DFT results

Compound	Symmetry	Theory	Conduction-band effective mass [m₀]
MnCr2VO6	P1	r2SCAN+U	4.20